Simulation summary

Formula	Space group	Functional	Result
trigonal PtNiAl₃	P3m1	PBE	conventional cell volume (5 atoms) 75.71 Å³
cubic LiIrAl₂	Fm3̄m	PBE	conventional cell volume 220.5 Å³; number of atoms in the cell 16
monoclinic Ni₅V₂O₁₀	C2/m	r2SCAN+rVV10	conventional cell volume (34 atoms) 330.8 Å³; volume per atom 9.730 Å³
orthorhombic Rb₂Pd₃Se₄	Fddd	PBE	conventional cell volume (Z = 8) 2065 Å³; volume per atom 28.67 Å³
orthorhombic Ti₄PdAg	Cmmm	r2SCAN+SOC	conventional cell volume (12 atoms) 198.2 Å³; volume per atom 16.52 Å³
tetragonal InAl₂P₂As	I4̄m2	HSE06	conventional cell volume 274.5 Å³; number of atoms in the cell 12
rhombohedral In₂Se₂S	R3m	r²SCAN	conventional cell volume (hexagonal axes) 409.1 Å³; number of atoms in the cell 15
monoclinic TaSeS	P2₁/m	r²SCAN	conventional cell volume (6 atoms) 132.2 Å³